C15H13ClNO2PSe [P-1] by r²SCAN+rVV10 → principal EFG component Vzz at the P site 7.08 ×10²¹ V/m², P-site field-gradient asymmetry parameter 0.87, principal EFG component Vzz at the N site -8.10 ×10²¹ V/m², N-site field-gradient asymmetry parameter 0.11, N quadrupolar coupling magnitude 4.00 MHz, maximum nitrogen nuclear quadrupole resonance (NQR) frequency 3.11 MHz